With DFT (r2SCAN), we obtain for rhombohedral CaHf(BO₃)₂ (R3̄) a magnetic moment of 0.00 μB/formula unit.